DFT results

formula  space group  system  theory  result
Ag₂Ca₃Ge  P4/mmm  -  MACE-MPA-0 (machine-learned potential)  mean atomic volume 25.2 Å³/atom
Co₃CuS₈  R3̄  -  r²SCAN  unscreened plasma frequency 2.31 eV; Fermi velocity v_F (rms) 3.38 ×10⁵ m/s; resistivity–mean free path product (ρλ) 37.0 ×10⁻¹⁶ Ω m²; smallest principal plasma frequency 2.21 eV; maximum Drude plasma frequency 2.36 eV; electrical resistivity times electron mean free path (ρ·λ) for transport along the best axis 35.2 ×10⁻¹⁶ Ω m²
ordered MgSe₀.₅S₀.₅  R3̄m  at 300 K  r²SCAN  median mean free path of heat-carrying phonons 16 nm; v_median of heat-carrying phonons 3.2 km s⁻¹; median heat-carrier lifetime 5.2 ps
InNbO₃  R3̄  -  r²SCAN+rVV10  average vibrational frequency of the indium atoms 72 cm^-1; average vibrational frequency of the niobium atoms 240 cm^-1; average vibrational frequency of the oxygen atoms 419 cm^-1